Computed values

Within r2SCAN+rVV10, AuSnSb2 (Cmmm) is found to have a hyperbolic window width of 0.00 eV and a mean interband ε″ (800–2500 nm) of 67.
Within r²SCAN, Ag5Te4 (I4/m) is found to have a hyperbolic window width of 0.00 eV and a mean interband ε″ (800–2500 nm) of 24.
Within r²SCAN, Nb4SiC2S (P-6m2) is found to have a hyperbolic window width of 0.00 eV and a mean interband ε″ (800–2500 nm) of 45.
Within r²SCAN, Ca2Pd5Sb2 (P4/mmm) is found to have a hyperbolic window width of 0.00 eV and a mean interband ε″ (800–2500 nm) of 24.